DFT results

CaSiP in Pnma by LAK -> unit cell volume (Z = 4) 280.4 Å³
Pb7S4Se3 in R3m by AM05 -> unit cell volume (hexagonal axes) 1132 Å³, number of atoms in the cell 42, volume per atom 26.96 Å³
Bi3Te4 in R-3m by DFT-LDA -> cell volume (hexagonal axes) 681.7 Å³, number of formula units Z 3, volume per atom 32.46 Å³
Ni2PtMn in P2/m by SevenNet-0 (machine-learned potential) -> unit cell volume (Z = 1) 51.26 Å³
C8H6Se2 in P21/c by PBEsol+D3(BJ) -> unit cell volume (32 atoms) 357.6 Å³
SnMoW6 in Pm-3 by PET-MAD-S 1.6 (machine-learned potential) -> cell volume V (Z = 1) 131.8 Å³
ScZn2PN4 in I-4 by optB88-vdW -> volume of the conventional unit cell 186.4 Å³, number of formula units Z 2
MoW3 in P4/nmm by DFT (r2SCAN) -> unit-cell volume 126.7 Å³, number of atoms in the cell 8, volume per atom 15.84 Å³
RhPdSr6Ba4 in Pmmm by MACE-MPA-0 (machine-learned potential) -> unit cell volume 591.1 Å³, number of atoms in the cell 12, volume per atom 49.26 Å³
SnRb2SiTe4 in P21/c by r2SCAN+rVV10 -> conventional cell volume 1196 Å³, number of formula units Z 4
Ni2PtIrSi2 in P4mm by DFT (PBEsol) -> cell volume V 73.93 Å³, number of formula units Z 1, volume per atom 12.32 Å³
InAu2Co in Pmmm by SevenNet-0 (machine-learned potential) -> cell volume V (Z = 1) 68.27 Å³
Ga2IrRh in Fm-3m by DFT (r2SCAN) -> cell volume 219.4 Å³, number of formula units Z 4
low cristobalite (silica) by PBE+D3 -> conventional cell volume 156.2 Å³, number of formula units Z 4
HfNi2As2 in P-3m1 by DFT (PBEsol) -> unit cell volume (Z = 1) 77.72 Å³
Ta2Nb3N5 in C2/m by DFT (PBEsol) -> unit cell volume 210.3 Å³, number of formula units Z 2
Al4GdLi in F-43m by DFT (r2SCAN) -> cell volume V 467.8 Å³, number of formula units Z 4
In3KI4 in Cmmm by r2SCAN-L -> cell volume 691.0 Å³, number of atoms in the cell 16
Be2Mo3 in P4/mbm by DFT (r2SCAN) -> cell volume 124.0 Å³, number of atoms in the cell 10, volume per atom 12.40 Å³
Sr4Ca3CdCo4P8O32 in P1 by r2SCAN+U -> unit cell volume 653.1 Å³, number of formula units Z 1
Bi4TeS5 in Pmn21 by HSE06+D3 -> cell volume V 537.2 Å³, number of atoms in the cell 20
MnLaAs2 in I4/mmm by DFT (r2SCAN) -> unit-cell volume 356.6 Å³, number of formula units Z 4, volume per atom 22.29 Å³
HfRuP in Pnma by DFT (r2SCAN) -> cell volume V 179.0 Å³, number of atoms in the cell 12
MoCaAsO6 in P312 by DFT (r2SCAN) -> conventional cell volume (9 atoms) 111.2 Å³
L12 Ni3Ge by DFT (r2SCAN) -> unit-cell volume (4 atoms) 44.04 Å³, volume per atom 11.01 Å³
Si3Te4 in R-3m by r2SCAN+rVV10 -> conventional cell volume (hexagonal axes, 21 atoms) 537.0 Å³
hafnium ditelluride (HfTe2) in P-3m1 by PBE+D3(BJ) -> unit-cell volume 85.62 Å³, number of atoms in the cell 3, volume per atom 28.54 Å³
Ga4InMg8Ag3Se16 in P-4m2 by HSEsol -> cell volume V (Z = 1) 825.3 Å³, volume per atom 25.79 Å³
Au8Pd2CaSr in Imm2 by PET-OMat-S (machine-learned potential) -> cell volume 501.3 Å³, number of formula units Z 2
TmB18C3 in C2/c by DFT (r2SCAN) -> unit-cell volume 1322 Å³, number of formula units Z 8, volume per atom 7.510 Å³
InAgCs2As2 in Pmma by r2SCAN+rVV10 -> unit cell volume (Z = 2) 407.2 Å³, volume per atom 33.93 Å³
Fe2NiS6 in Pnnm by DFT (PBE) -> volume of the conventional unit cell (18 atoms) 254.3 Å³, volume per atom 14.13 Å³